1. GdZnPO (R-3m): PBEsol unit cell volume (hexagonal axes) 393.0 Å³, number of formula units Z 6
2. La2CoN3 (Immm): r2SCAN unit cell volume 177.2 Å³, number of formula units Z 2, volume per atom 14.77 Å³
3. bcc Ni: EAM (force field) unit cell volume 21.93 Å³, number of atoms in the cell 2, volume per atom 10.96 Å³
4. Ca2MnO3 (Immm): PBEsol unit cell volume 149.3 Å³, number of atoms in the cell 12
5. La3Mg3Pd2Au (P-62m): r2SCAN unit cell volume 219.6 Å³, number of atoms in the cell 9, volume per atom 24.40 Å³
6. Cs2AgBiBr6 double perovskite: PBE unit cell volume 1525 Å³, number of atoms in the cell 40, volume per atom 38.12 Å³
7. SrY2Si3O10 (P-1): r2SCAN unit cell volume (32 atoms) 411.8 Å³
8. Zr3VO8 (Pm-3m): r2SCAN unit cell volume (12 atoms) 125.7 Å³, volume per atom 10.47 Å³
9. Ga2In2As3Sb (P3m1): PET-OMat-S (machine-learned potential) unit cell volume 226.7 Å³, number of formula units Z 1
10. Cs2La2SSe3 (P3m1): rMS-RPBEl unit cell volume (8 atoms) 293.8 Å³
11. SrGeO2(OH)2 (Fdd2): r²SCAN+rVV10 unit cell volume (Z = 8) 729.0 Å³
12. D03 Mg3La: r2SCAN unit cell volume 419.9 Å³, number of atoms in the cell 16, volume per atom 26.24 Å³
13. BaTaO3 (Pm-3m): PBE unit cell volume 70.20 Å³, number of formula units Z 1
14. CoGe4 (P3121): HSE06 unit cell volume (15 atoms) 239.5 Å³, volume per atom 15.97 Å³
15. FeTiSnO6 (P21/c): r²SCAN+U+rVV10 unit cell volume 829.4 Å³, number of formula units Z 8, volume per atom 11.52 Å³
16. CaYRh2 (Fm-3m): SevenNet-l3i5 (machine-learned potential) unit cell volume (16 atoms) 322.4 Å³, volume per atom 20.15 Å³
17. YCrF6 (R-3): r2SCAN unit cell volume (hexagonal axes) 362.9 Å³, number of formula units Z 3
18. AgNiSb2 (P-3m1): SevenNet-0 (machine-learned potential) unit cell volume 84.77 Å³, number of formula units Z 1, volume per atom 21.19 Å³
19. Hg2NCl (P63/mmc): HSE06 unit cell volume (Z = 4) 424.9 Å³
20. Hg4SeTe3 (R3m): PBE unit cell volume (hexagonal axes) 850.4 Å³, number of formula units Z 3
21. Zr3Mo (P4/nmm): MACE-MPA-0 (machine-learned potential) unit cell volume 168.8 Å³, number of formula units Z 2, volume per atom 21.10 Å³
22. W2Au2C (R-3m): r2SCAN unit cell volume (hexagonal axes, Z = 3) 214.9 Å³, volume per atom 14.33 Å³
23. CdSn3O4 (Pm-3m): revPBE unit cell volume (8 atoms) 130.8 Å³, volume per atom 16.35 Å³
24. NbMoCo2 (Cmmm): AM05 unit cell volume (8 atoms) 103.5 Å³, volume per atom 12.93 Å³
25. Y4Si3 (I-43d): r2SCAN unit cell volume 680.1 Å³, number of formula units Z 4, volume per atom 24.29 Å³
26. MgHfPt2 (P4/mmm): r2SCAN unit cell volume 69.24 Å³, number of atoms in the cell 4
27. HfAg (P4/nmm): rVV10 unit cell volume 79.80 Å³, number of atoms in the cell 4
28. InGaP2 (Cm): PET-MAD-S 1.6 (machine-learned potential) unit cell volume (24 atoms) 548.6 Å³, volume per atom 22.86 Å³
29. AgScS2 (R3m): r2SCAN unit cell volume (hexagonal axes, Z = 3) 250.3 Å³
30. KCdAs3O6 (P3c1): r2SCAN unit cell volume (22 atoms) 381.7 Å³, volume per atom 17.35 Å³
31. SrPtPb (P63/mmc): MACE-MPA-0 (machine-learned potential) unit cell volume (Z = 2) 160.0 Å³, volume per atom 26.67 Å³
32. NiPd3Cu4 (Immm): r2SCAN unit cell volume (Z = 2) 204.2 Å³, volume per atom 12.76 Å³